DFT results

MnTl3Cl5 (space group I4/mcm) by HISS => magnetic moment per atom 0.6 μ_B/atom
TiZrSr4Ge2O12 (space group P3_221) by r2SCAN => magnetic moment per atom 0.0 μ_B/atom
Fe2Na2OSe2 (space group I4/mmm), parallel spins by PBEsol => magnetic moment per atom 1.1 μ_B/atom
Sn2CuNi2Sc2Li (space group R3m) by r2SCAN => magnetic moment per atom 0.0 μ_B/atom
GaZn2EuSi (space group I4mm) by HISS => magnetic moment per atom 1.4 μ_B/atom
Am2ON (space group R-3m) by r2SCAN => magnetic moment per atom 3.2 μ_B/atom
Ba6As2SeS (space group P2_1/c) by r²SCAN+rVV10 => magnetic moment per atom 0.0 μ_B/atom
InPb2SbTe4 (space group R-3m) by r²SCAN+rVV10 => magnetic moment per atom 0.0 μ_B/atom
kamiokite (Mo3Fe2O8) by LAK (remark: in its own antiferromagnetic order) => magnetic moment per atom 0.0 μ_B/atom
vanadium dioxide(R), uniaxial [110] strain of -0.75% by revTPSS => magnetic moment per atom 0.3 μ_B/atom
Mo2FePt (space group Pmmm) by r2SCAN => magnetic moment per atom 0.0 μ_B/atom
Cd2V2O7 (space group I41md) by r²SCAN+U => magnetic moment per atom 0.0 μ_B/atom
Cu8Cd2Fe4Sc2Sb2O21 (space group P1) by r²SCAN+U (remark: the magnetic order is undecided) => magnetic moment per atom 0.0 μ_B/atom
Fe2Cr2O9 (space group C2/m) by r²SCAN+U+rVV10 => magnetic moment per atom 0.0 μ_B/atom
NiPt3(110) (space group Pmmm), 6.6 Å slab by PBEsol => magnetic moment per atom 0.4 μ_B/atom
WVTa (space group Imma) by r2SCAN => magnetic moment per atom 0.0 μ_B/atom